triclinic CsAgRuBrCl$_{5}$ [P1] by DFT-HSE06 (remark: doubtful: it includes the strain energy of another functional's geometry) → mixing enthalpy with respect to P312 CsAgRuCl$_{6}$ and P312 CsAgRuBr$_{6}$ -35.60 meV/atom